Computed values

DFT (r2SCAN) run on Li2TaBiO6 (R3), +0.5% biaxial strain in the (0001) plane finished: lowest zone-centre optic mode frequency (negative when imaginary) = 161.8 cm⁻¹, one-third of the trace of the high-frequency dielectric tensor = 5.309, long-wavelength index of refraction (isotropic average) = 2.304, birefringence n∥ − n⊥ relative to the optic axis = 0.076
DFT (r2SCAN) run on Zr5FeSb2 (zirconium iron antimonide) (I4/mcm) finished: resistivity × MFP, worst axis = 34.8 ×10⁻¹⁶ Ω m², transport spin polarization = -23 %
DFT (r2SCAN) run on Sc-Ru-Ir compound Sc5Ru4Ir (P4/mmm) finished: mean Bader atomic volume of scandium = 9.9 Å³, mean Bader atomic volume of ruthenium = 22.5 Å³, mean Bader atomic volume of iridium = 23.9 Å³
r2SCAN + SOC run on MgZnO2 (Pmc21), holes finished: Seebeck coefficient S at T = 600 K and doping concentration 1e+18 cm⁻³ = 804 μV K⁻¹, Seebeck coefficient S at T = 600 K and doping concentration 1e+19 cm⁻³ = 606 μV K⁻¹, Seebeck coefficient S at T = 600 K and doping concentration 1e+20 cm⁻³ = 408 μV K⁻¹, Seebeck coefficient S at T = 600 K and doping concentration 1e+21 cm⁻³ = 219 μV K⁻¹
DFT (r2SCAN) run on Ta-Ru-Rh compound Ta3RuRh2 (P4/mmm), Mössbauer signal from 99Ru nuclei finished: Ru Mössbauer isomer shift with respect to ruthenium metal = 0.09 mm/s, Ru quadrupole coupling constant = 0.46 mm/s, electric field gradient Vzz at Ru = 5.91 ×10²¹ V/m², η of the EFG at Ru = 0.00
r2SCAN+rVV10 run on cubic TmAu(100)/triclinic In4Sn3O12(001) finished: minimum atom–atom distance between film and substrate = 2.05 Å, interface dipole potential step ΔV = -1.18 eV
r2SCAN+rVV10 run on SiC6As2H18Cl4 (P21/c), (10-1) surface finished: surface energy γ = 0.13 J m-2
PET-OMAD-S (machine-learned potential) run on Au2 Hg2 S5 Sc2 Te1 (P1) finished: lowest zone-centre optic mode frequency (negative when imaginary) = 24.74 cm⁻¹
r2SCAN + SOC run on Hf2ZrPd4Sb4 (I-42m), holes (remark: The undoped crystal's own electrons and holes change the coefficient by 10 μV/K or more up to 10¹⁹ per cm³ at 900 K, and the second set's often at heavier doping and lower temperature too. Those values hang on the gap, and on giving electrons and holes the same relaxation time. HSE06 gives these bands a gap of 0.93 eV) finished: Seebeck coefficient S at T = 900 K and doping concentration 1e+18 cm⁻³ = 161 μV K⁻¹, Seebeck coefficient S at T = 900 K and doping concentration 1e+19 cm⁻³ = 495 μV K⁻¹, Seebeck coefficient S at T = 900 K and doping concentration 1e+20 cm⁻³ = 343 μV K⁻¹, Seebeck coefficient S at T = 900 K and doping concentration 1e+21 cm⁻³ = 153 μV K⁻¹
r2SCAN with HSE06 band edges run on crystalline PtTa gate on hafnium silicate, with 4.5 interfacial O atoms per nm² (remark: a learned potential made the glass; doubtful) finished: Schottky barrier Φp = 3.654 eV
BEEF-vdW run on B6 Br1 K3 O10 (R3m) finished: E_f = -2.35 eV/atom
r2SCAN+rVV10 run on amorphous Ge47As8Se45 (remark: a learned potential made the glass) finished: phonon heat capacity Cv(500 K) in the harmonic approximation = 0.323 kJ/(kg K), phonon heat capacity Cv(600 K) in the harmonic approximation = 0.325 kJ/(kg K)
r2SCAN+rVV10 run on IrInH6 (C2) finished: E_f = -0.09 eV/atom
DFT (r2SCAN) run on Ba6W2ON6 (R-3) finished: formation energy relative to the convex hull = 80 meV atom⁻¹, cohesive energy = 5.18 eV/atom, mass per unit volume = 6.38 g/cc, heat of formation with spin-orbit effects included = -1.196 eV/atom
r2SCAN with HSE06 band edges run on calcium selenogallate (Fddd), vacant gallium site (VGa), 32h site at (0.08, 0.3, 0.25) (remark: further charges may be stable) finished: (2+/+) thermodynamic transition level above the valence band edge = 0.42 eV, (2+/+) thermodynamic transition level below the conduction band edge = 2.61 eV, (+/−) thermodynamic transition level above the valence band edge = 1.16 eV, (+/−) thermodynamic transition level below the conduction band edge = 1.88 eV, (2−/3−) thermodynamic transition level above the valence band edge = 1.84 eV, (2−/3−) thermodynamic transition level below the conduction band edge = 1.19 eV
DFT (r2SCAN) run on Ge1 S2 Sc4 (Cmcm) finished: imaginary part of the dielectric constant due to interband transitions at 0.5 eV = 53, imaginary part of the dielectric constant due to interband transitions at 0.75 eV = 36, imaginary part of the dielectric constant due to interband transitions at 1 eV = 22, imaginary part of the dielectric constant due to interband transitions at 1.25 eV = 15, imaginary part of the dielectric constant due to interband transitions at 1.5 eV = 13, imaginary part of the dielectric constant due to interband transitions at 2 eV = 11